When Mg6GaSn (P4/mmm) is calculated with GGA-PBEsol, the bulk resistivity at room temperature is 8.8 μΩ·cm.